Calculated properties

Crystal & Symmetry & Theory & Superconducting transition temperature from isotropic Eliashberg theory [K] \\
\hline
intermetallic Ac3PdPt2Sn3 & P-62m & isotropic Eliashberg theory in PBEsol & 0.0 \\
intermetallic NaBaAu4 & P6/mmm & isotropic Eliashberg theory in PBEsol & 0.0 \\
As1 Ca1 Ru2 Si1 & I4mm & isotropic Eliashberg theory in PBEsol & 0.1 \\
intermetallic HfTiTc & I4mm & isotropic Eliashberg theory in PBEsol & 9.5 \\